compound	space group	method	result
Sc₄InSe₆	Cmcm, orthorhombic	r²SCAN	E_above_hull 114 meV per atom; cohesive energy per atom 4.74 eV atom⁻¹; DOS at the Fermi level 0.28 per eV per atom; Sommerfeld parameter γ from the bare DOS at EF 7.3 mJ/(mol K²); crystallographic density Dx 4.94 g cm⁻³
Ca₂Pt₂Bi	C2/c, monoclinic	r²SCAN	E_above_hull 58 meV per atom; cohesive energy per atom 4.49 eV atom⁻¹; DOS at the Fermi level 0.40 per eV per atom; Sommerfeld parameter γ from the bare DOS at EF 4.75 mJ/(mol K²); crystallographic density Dx 9.74 g cm⁻³; formation enthalpy with spin-orbit coupling -0.876 eV atom⁻¹
CaPd₄Ag₈	I4/mmm, tetragonal	r²SCAN	E_above_hull 48 meV per atom; cohesive energy per atom 3.35 eV atom⁻¹; DOS at the Fermi level 0.27 per eV per atom; Sommerfeld parameter γ from the bare DOS at EF 8.2 mJ/(mol K²); crystallographic density Dx 9.41 g cm⁻³
SrLaFe₂O₆	P2₁/m, monoclinic	r2SCAN+U	E_above_hull 7 meV per atom; DOS at the Fermi level 0.13 per eV per atom; Sommerfeld parameter γ from the bare DOS at EF 3.0 mJ/(mol K²); crystallographic density Dx 6.11 g cm⁻³
ScZrMnNi₃	R3m, rhombohedral	r²SCAN	E_above_hull 17 meV per atom; cohesive energy per atom 4.88 eV atom⁻¹; DOS at the Fermi level 0.77 per eV per atom; Sommerfeld parameter γ from the bare DOS at EF 10.80 mJ/(mol K²); crystallographic density Dx 7.13 g cm⁻³
Nb2V4Ga3N3	C2/c	r²SCAN	E_above_hull 47 meV per atom; cohesive energy per atom 5.38 eV atom⁻¹; DOS at the Fermi level 0.43 per eV per atom; Sommerfeld parameter γ from the bare DOS at EF 12.0 mJ/(mol K²); crystallographic density Dx 7.26 g cm⁻³
Ba₂PtGe	P2₁/m, monoclinic	r²SCAN	E_above_hull 46 meV per atom; cohesive energy per atom 4.21 eV atom⁻¹; DOS at the Fermi level 0.21 per eV per atom; Sommerfeld parameter γ from the bare DOS at EF 2.00 mJ/(mol K²); crystallographic density Dx 7.08 g cm⁻³; formation enthalpy with spin-orbit coupling -0.784 eV atom⁻¹
ordered Zr₀.₅Ti₁.₅Rh₃	P2₁/m, monoclinic	r²SCAN	E_above_hull 20 meV per atom; cohesive energy per atom 6.08 eV atom⁻¹; DOS at the Fermi level 0.55 per eV per atom; Sommerfeld parameter γ from the bare DOS at EF 6.50 mJ/(mol K²); crystallographic density Dx 9.43 g cm⁻³
CaTi₂Bi₂O	P4/mmm, tetragonal	r²SCAN	E_above_hull 54 meV per atom; cohesive energy per atom 4.44 eV atom⁻¹; DOS at the Fermi level 0.24 per eV per atom; Sommerfeld parameter γ from the bare DOS at EF 3.48 mJ/(mol K²); crystallographic density Dx 7.07 g cm⁻³; formation enthalpy with spin-orbit coupling -1.280 eV atom⁻¹
Y3Ni6Ge2	Im-3m	r²SCAN	E_above_hull 36 meV per atom; cohesive energy per atom 4.93 eV atom⁻¹; DOS at the Fermi level 0.30 per eV per atom; Sommerfeld parameter γ from the bare DOS at EF 7.8 mJ/(mol K²); crystallographic density Dx 7.42 g cm⁻³
Ba₄Ir₃Ag	Pm, monoclinic	r²SCAN	E_above_hull 94 meV per atom; cohesive energy per atom 4.26 eV atom⁻¹; DOS at the Fermi level 0.20 per eV per atom; Sommerfeld parameter γ from the bare DOS at EF 3.68 mJ/(mol K²); crystallographic density Dx 8.28 g cm⁻³; formation enthalpy with spin-orbit coupling -0.193 eV atom⁻¹
CoPd₄Au	Pmmm, orthorhombic	r²SCAN	E_above_hull 30 meV per atom; cohesive energy per atom 4.11 eV atom⁻¹; DOS at the Fermi level 0.67 per eV per atom; Sommerfeld parameter γ from the bare DOS at EF 9.48 mJ/(mol K²); crystallographic density Dx 12.65 g cm⁻³; formation enthalpy with spin-orbit coupling -0.026 eV atom⁻¹